DFT results

Ca2Rh5B2Sb [P4/mbm] by r2SCAN => mean imaginary part of the interband dielectric function from 800 to 2500 nm 28
CaAu3 [P63/mmc] by r2SCAN => mean imaginary part of the interband dielectric function from 800 to 2500 nm 41
LaAu11Zn [C2/m] by r2SCAN => mean imaginary part of the interband dielectric function from 800 to 2500 nm 49
MgPt2 [Pnma] by r2SCAN => mean imaginary part of the interband dielectric function from 800 to 2500 nm 55
CaHfIr2Al [I-4m2] by r2SCAN => mean imaginary part of the interband dielectric function from 800 to 2500 nm 26
La2Sc2Ge2H [I4/mmm] by r2SCAN => mean imaginary part of the interband dielectric function from 800 to 2500 nm 17
SrIrIn3Ga [Pmma] by r2SCAN => mean imaginary part of the interband dielectric function from 800 to 2500 nm 25
TmCuSb2 [P4/nmm] by r2SCAN => mean imaginary part of the interband dielectric function from 800 to 2500 nm 17
CoIr2Ge4 [C2/m] by r2SCAN => mean imaginary part of the interband dielectric function from 800 to 2500 nm 16
CuAu [C2/m] by r2SCAN => mean imaginary part of the interband dielectric function from 800 to 2500 nm 26
YCu2Sn2 [C2/m] by r2SCAN => mean imaginary part of the interband dielectric function from 800 to 2500 nm 22
Ti8Zn2C3N3 [P-3m1] by r2SCAN => mean imaginary part of the interband dielectric function from 800 to 2500 nm 36